Computed values

AlP (space group P-6m2) by PBE => unit cell volume 33.69 Å³, number of atoms in the cell 2, volume per atom 16.85 Å³
KRbNaInF6 (space group #216) by r2SCAN => unit cell volume 636.3 Å³, number of atoms in the cell 40
Sc2PdZn (space group #225) by PBEsol => unit cell volume 284.0 Å³, number of formula units Z 4
Na2Ni3Cl8 (space group #166) by r2SCAN+U => unit cell volume (hexagonal axes, Z = 3) 848.2 Å³
ZnSb2 (space group #96) by r2SCAN+rVV10 => unit cell volume (Z = 8) 735.6 Å³
Ti3SnO8 (space group C222) by r2SCAN => unit cell volume (24 atoms) 288.6 Å³
Te (space group Pm-3m) by PET-OMat-S (machine-learned potential) => unit cell volume (1 atom) 32.88 Å³
cubic fluorite SnO2 by PBE => unit cell volume (Z = 4) 136.0 Å³
CaZnPbAs2 (space group #166) by rev-vdW-DF2 => unit cell volume (hexagonal axes, 30 atoms) 745.5 Å³
rock-salt CaSe by PET-MAD-S 1.6 (machine-learned potential) => unit cell volume 210.0 Å³, number of atoms in the cell 8, volume per atom 26.25 Å³
KYS2 (space group #166) by HSEsol => unit cell volume (hexagonal axes) 301.4 Å³, number of atoms in the cell 12
TaNb2W4Cr (space group #166) by GAM => unit cell volume (hexagonal axes, 24 atoms) 387.7 Å³